We ran r²SCAN+rVV10 on CsK2Au3Bi2 (R-3m) and found that its mean atoms-in-molecules (AIM) basin volume for Cs is 38.9 Å^3, its mean atoms-in-molecules (AIM) basin volume for K is 21.6 Å^3, its mean atoms-in-molecules (AIM) basin volume for Au is 29.8 Å^3 and its mean atoms-in-molecules (AIM) basin volume for Bi is 41.9 Å^3. We ran revTPSS on Ag3HfF7 (R3m) and found that its calculated lowest direct band-gap energy E_dir is 1.428 eV. When Mg2Pd2Au (C2/m) is calculated with DFT (r2SCAN), the ΔE_f is -0.56 eV atom⁻¹. We ran DFT (r2SCAN) on InGa7N8 (Cm) and found that its constant-volume temperature coefficient of the bandgap at room temperature is -0.26 meV/K, its constant-volume zero-point band-gap renormalisation is -174 meV and its electron-phonon renormalization of the band gap at room temperature (fixed lattice) is -218 meV.